According to DFT (r2SCAN), Cr₄NbZr (space group F4̄3m) has a distance between nearest chromium atoms of 2.47 angstrom, a NN Nb–Cr separation of 2.90 angstrom and a NN Zr–Cr separation of 2.91 angstrom.
According to DFT (r2SCAN), Ga₂Ir₄FeMg (space group P4/mmm) has a ΔHf of -0.46 eV per atom.
According to DFT (r2SCAN), Sc₃LaTe₆ (space group P2₁/m) has a ΔHf of -1.52 eV per atom.
At the Boltzmann equation in PET-MAD, on a structure that the potential relaxed and DFT didn't level, Rb2Mg2Zn3Sb4 (space group Cmcm) (temperature: 300) shows an average κL at 300 K (MLIP, BTE) of 1.20 W m⁻¹ K⁻¹, a direction-averaged LTC in the isotopically pure limit at 300 K (MLP-based phonon BTE) of 1.21 W m⁻¹ K⁻¹, a mean relative phonon linewidth at 300 K (BTE, machine-learning potential) of 2.70 %, a relative coherence contribution to the lattice thermal conductivity at 300 K (BTE, machine-learned potential) of 13.00 %, a relative weight of the four-phonon channel in the scattering of phonons that carry heat, from MLIP-based Boltzmann transport at 300 K of 14.0 % and a mean free path above which phonons carry half of the heat at 300 K (Boltzmann transport, machine-learned potential) of 22.1 nm.
At the DFT (r2SCAN) level, Ac2MnN4 (space group P21/m) shows an avg. Bader vol. (Mn) of 7.6 Å³, an avg. Bader vol. (Ac) of 22.6 Å³ and an avg. Bader vol. (N) of 16.1 Å³.
According to DFT (r2SCAN), CuAu-ordered AlGaN₂ (3 GPa) has a lowest optical phonon frequency at Γ (imaginary shown as negative) of 258.6 cm^-1, a lattice thermal conductivity (κxx + κyy + κzz)/3 at 300 K of 160.5 W m⁻¹ K⁻¹, a κ_lat ⊥ c at 300 K of 175.9 W m⁻¹ K⁻¹, a lattice thermal conductivity parallel to c (300 K) of 129.9 W m⁻¹ K⁻¹ and a mean κ_lat of the monoisotopic crystal at T = 300 K of 173.4 W m⁻¹ K⁻¹.
According to DFT (r2SCAN), UYC₂ (space group R3̄m) has a density of states at the Fermi energy including spin-orbit interaction of 0.42 per eV per atom.
At the DFT (r2SCAN) level, Hf₄C₂As (space group Cmcm) shows a ⟨q_Bader⟩(Hf) of 1.59 e, a ⟨q_Bader⟩(C) of -2.26 e and a ⟨q_Bader⟩(As) of -1.80 e.
At the r²SCAN+rVV10 with HSE06 band edges level, the tetragonal HfO₂(100)/rhombohedral TeO₃(112̄0) heterointerface, fit 2 shows a VBM of HfO₂ relative to TeO₃ of 1.44 eV and a CBM of HfO₂ relative to TeO₃ of 4.60 eV.
According to DD-r²SCANH, Au₃Rb₂CsSb₂ (space group R3̄m) has a calculated band gap Eg of 1.90 eV.
According to r²SCAN+rVV10, a film of rhombohedral Bi(011̄2) on orthorhombic BaSiN₂(010) (remark: this method failed a lab check: work of separation) has an ideal work of separation of 0.499 J m-2.
According to r²SCAN+rVV10, SnTe2 (space group P63mc) has a real relative permittivity (n² − k²) at 633 nm of -0.02 and an ε2 at 633 nm of 11.